Li(O2)4 (space group R-3m) | HSE06 | calculated gap of one spin 4.04 eV
Cs2Mn3ScF12 (space group R-3m) | HSE06 | calculated gap of one spin 8.96 eV
tetragonal CrTlBrCl₂ (space group P4/mmm, no. 123) | HSE06 | calculated gap of one spin 4.55 eV
hexagonal europium copper arsenide (EuCuAs) (space group P6₃/mmc, no. 194) | HSE06 | calculated gap of one spin 0.65 eV
Ni5GaSe8 (space group F-43m) | HSE06 | calculated gap of one spin 1.56 eV
rhombohedral potassium tantalum tungsten oxide (K₂Ta₃WO₁₂) (space group R3̄m, no. 166) | HSE06 | calculated gap of one spin 4.83 eV
trigonal lithium thallium manganese bromide (LiTl₃Mn₂Br₉) (space group P3̄m1, no. 164) | HSE06 | calculated gap of one spin 4.29 eV
Ac3Ni2ScO9 (space group P-3m1) | HSE06 | calculated gap of one spin 4.37 eV
trigonal barium lanthanum manganese oxide (BaLa₂Mn₃O₉) (space group P3̄c1, no. 165) | HSE06 | calculated gap of one spin 4.58 eV
orthorhombic calcium lanthanum manganese oxide (Ca₂LaMn₃O₉) (space group Pnma, no. 62) | HSE06 | calculated gap of one spin 4.10 eV
cubic Ra₂MnCmO₆ (space group Fm3̄m, no. 225) | HSE06 | calculated gap of one spin 4.76 eV
colusite CrCu₁₃Ge₃S₁₆ | HSE06 | calculated gap of one spin 0.42 eV
monoclinic rubidium cerium dysprosium sulfide (Rb₂Ce₂DyS₆) (space group C2/m, no. 12) | HSE06 (remark: 4f levels left out) | calculated gap of one spin 3.63 eV
Fr2MgZn3F12 (space group R-3m) | HSE06 | calculated gap of one spin 7.81 eV
cubic lanthanum platinum oxide (La₄Pt₆O₁₉) (space group I23, no. 197) | HSE06 | calculated gap of one spin 3.71 eV
triclinic AgPtP₂O₈ (space group P1̄, no. 2) | HSE06 | calculated gap of one spin 4.19 eV
rhombohedral barium lanthanum manganese oxide (Ba₄LaMn₃O₁₂) (space group R3̄m, no. 166) | HSE06 | calculated gap of one spin 3.79 eV
monoclinic calcium lanthanum manganese oxide (CaLaMn₂O₆) (space group P2₁/m, no. 11) | HSE06 | calculated gap of one spin 4.38 eV
orthorhombic lanthanum copper manganese sulfide (La₂CuMnS₅) (space group Cmc2₁, no. 36) | HSE06 | calculated gap of one spin 1.18 eV
tetragonal ThKCs₂At₆ (space group P4/mmm, no. 123) | HSE06 | calculated gap of one spin 3.70 eV
triclinic aluminum titanium oxide (Al₂Ti₇O₁₅) (space group P1̄, no. 2) | HSE06 | calculated gap of one spin 1.23 eV
NiCoSe4 (space group P21/c) | HSE06 | calculated gap of one spin 1.63 eV
monoclinic potassium manganese chromium telluride (K₂MnCr₂Te₆) (space group C2/m, no. 12) | HSE06 | calculated gap of one spin 1.92 eV
orthorhombic zinc manganese scandium sulfide (ZnMnScS₄) (space group Imma, no. 74) | HSE06 | calculated gap of one spin 1.74 eV
cubic calcium iron oxide (Ca₂Fe₂O₇) (space group Fd3̄m, no. 227) | HSE06 | calculated gap of one spin 1.59 eV
monoclinic silver manganese iodide (AgMn₃I₈) (space group C2/m, no. 12) | HSE06 | calculated gap of one spin 3.33 eV
Cs3Mo6O2(PO4)2(P2O7)4 (space group P-1) | HSE06 | calculated gap of one spin 5.01 eV